* a-GeO2-SiO2 (50 mol% SiO2, balance GeO2): r2SCAN+rVV10 (remark: a learned potential made the glass) isochoric specific heat capacity from harmonic phonons at 500 K 0.741 J/(g K), isochoric specific heat capacity from harmonic phonons at 600 K 0.783 J/(g K)
* a-Te89Si11: r2SCAN+rVV10 (remark: a learned potential made the glass) isochoric specific heat capacity from harmonic phonons at 100 K 0.170 J/(g K), isochoric specific heat capacity from harmonic phonons at 150 K 0.188 J/(g K), isochoric specific heat capacity from harmonic phonons at 200 K 0.198 J/(g K), isochoric specific heat capacity from harmonic phonons at 250 K 0.203 J/(g K), isochoric specific heat capacity from harmonic phonons at 300 K 0.206 J/(g K), isochoric specific heat capacity from harmonic phonons at 400 K 0.209 J/(g K)
* a-ZrO2-HfO2-TiO2-Ta2O5 (molar ratio 43.8:26:26:4.2): r2SCAN+rVV10 (remark: a learned potential made the glass) isochoric specific heat capacity from harmonic phonons at 500 K 0.473 J/(g K), isochoric specific heat capacity from harmonic phonons at 600 K 0.490 J/(g K)
* amorphous Ga23Ge10Se54S13: r2SCAN+rVV10 (remark: a learned potential made the glass) isochoric specific heat capacity from harmonic phonons at 500 K 0.347 J/(g K), isochoric specific heat capacity from harmonic phonons at 600 K 0.349 J/(g K)